Calculated properties

Compound, Space group, Case, Theory, Remark, Result
Fr2MgS2, #72, "point defect Te_S, 1 of 12 replaced", DD-r2SCANH, -, computed largest energy gap near the Fermi level 4.082 eV; computed HOMO-LUMO energy gap ΔEHL 4.082 eV
Cu15AuZn4, #123, -, r2SCAN meta-GGA, -, Fermi-level density of states 0.26 per eV per atom
Ta9Te8, #1, -, r2SCAN meta-GGA, -, average Bader charge of Ta 0.72 e; average Bader charge of Te -0.80 e
Ga-1212 Sr2EuCu2GaO7, -, for T = 300 K, r2SCAN meta-GGA, -, size of cubic forces relative to harmonic forces in per cent for classical thermal motion 19; four-phonon percentage of the total scattering rate of heat-carrying phonons 8; percentage contribution of tunneling to thermal conductivity 15
monoclinic LiVO3, C2/c, -, r2SCAN meta-GGA, has imaginary modes, "high-frequency dielectric constant 3.66; refractive index (RI) 1.91; double refraction 0.193; reflectance in the transparent region below the gap 0.098; electronic polarizability 6.51 Å³ per formula unit; ωLO,max 1042 cm^-1"
ζ-Mn2N, #60, -, r2SCAN meta-GGA, -, computed bandgap 0.00 eV
TiNb2Zn, #99, -, r2SCAN meta-GGA, -, CIE 1976 lightness 80; colour parameter a* 2; CIE 1976 b* coordinate 0.00; chroma (C*ab) 2
P42/nmc HfO2(101) on R-3m RbNdO2(0001), -, -, r2SCAN+rVV10, -, W_sep 0.27 J/m^2; shortest film–substrate distance 3.19 Å; interfacial dipole 0.54 eV
Pt5InTe, P4/mmm, -, r2SCAN meta-GGA, -, unscreened Drude plasma frequency ħω_p 5.10 eV; lowest bare plasma energy over all polarisations 4.72 eV; lowest plasmon energy ħω_pl 22.82 eV; LSPR quality factor −ε′/ε″ (λ = 633 nm) 0.30; solar absorptivity of the opaque material 36 %; light transmittance τv of a 10 nm layer 18 %
LaAuZn2Ge, #44, -, DFT (PBEsol), -, average volume per atom 19.4 Å³ per atom
Rb3Y2PaTe6, C2/m, -, r2SCAN+rVV10, -, E above hull 20 meV/atom; atomization energy per atom 4.23 eV atom⁻¹; ρ_calc 5.33 g/cm^3; energy of formation including the spin-orbit interaction -1.460 eV atom⁻¹
C16H16N2O2, P-1, -, r2SCAN+rVV10, -, nearest-neighbour C–H distance 1.08 Å; nearest-neighbour C–N distance 1.29 Å; nearest-neighbour C–O distance 1.35 Å; dNN(C–C) 1.38 Å
römerite (Fe3(SO4)4·14H2O), -, -, r2SCAN+U+rVV10, -, total magnetic moment per atom 0.22 μ_B/atom
Co3InSn5, #191, -, r2SCAN meta-GGA, -, CIE 1976 lightness 85; colour parameter a* 0.00; CIE 1976 b* coordinate 4; chroma (C*ab) 4
(01-15)-oriented Al3CrS6 surface, #146, -, r2SCAN meta-GGA, -, surface energy σ 0.63 J/m^2
Mg3CdO4, #65, -, r2SCAN with spin–orbit coupling, -, spin splitting ΔEVB 0.00 meV; linear spin-splitting coefficient for holes 0.00 eV Å; magnitude of the conduction-band spin splitting 0.00 meV; spin-splitting coefficient αCB 0.00 eV Å